VMo₂ [Cmcm, orthorhombic] by r²SCAN → shortest Mo–Mo distance 2.66 Å, shortest V–Mo distance 2.67 Å
Ca₃Ni₃PdO₈ [R3̄m, rhombohedral] by r²SCAN+U → m* of holes parallel to the (001) plane 1.9 m0
La₃Zn₂Ga₉ [Immm, orthorhombic] by r²SCAN → CIE 1976 lightness 83, CIELAB a* 0.00, b* value 0.00, C*_ab 0.00
(210)-oriented Ru₂AlGe surface [Fm3̄m, cubic] by r²SCAN → surface energy σ 2.3 J m-2
Ca₂Ni₄InSn₃ [P4̄m2, tetragonal] by r²SCAN → ω_p 4.50 eV, v_F,rms 5.05 ×10⁵ m/s, figure of merit ρ_0λ 12.7 ×10⁻¹⁶ Ω m², lowest plasma frequency ω_p 3.71 eV, maximum plasma frequency 4.84 eV, product of resistivity and electron mean free path along the most favourable axis 10.6 ×10⁻¹⁶ Ω m²
Cd₇P₁₀ [Fdd2, orthorhombic] by r²SCAN → electron m* (∥ c) 0.21 m0, electron effective mass along b 0.50 m0, electron mass parallel to the a-axis 1.1 m0
TaPt [Cmcm, orthorhombic], -1.5% biaxial strain in the (010) plane by HSE06 → softest optical mode frequency at q = 0 (negative if unstable) 93.45 cm^-1
Sr₂Pd₃InSb₄ [P4̄m2, tetragonal] by r²SCAN+rVV10 → interband ε_2 at 3 eV 12, interband ε_2 at 5 eV 7.5
CHN₅O₂ [P2₁, monoclinic] by r²SCAN+rVV10 → occupation n_2p per N atom 2.9, centroid of the occupied N 2p PDOS (E_VBM = 0) -4.20 eV
LaRhPt [Imma, orthorhombic] by r²SCAN → occupation n_5d per La atom 2.2, occupied La 5d band center relative to the Fermi level -3.07 eV, occupation n_4f per La atom 0.2, occupied La 4f band center relative to the Fermi level -2.24 eV, occupation n_4d per Rh atom 8.3, occupied Rh 4d band center relative to the Fermi level -2.38 eV
Co₆PtGe₄ [P3m1, trigonal], +1.5% biaxial strain in the (0001) plane by r²SCAN → calculated energy band gap 0.0 eV
kesterite CuAgZnSnS₄ by r²SCAN → softest optical mode frequency at q = 0 (negative if unstable) 53.52 cm^-1